compound	space group	functional	cell volume V (8 atoms) [Å³]	volume per atom [Å³]
V3Mo5	P4/mmm	DFT-PBEsol	115.1	14.38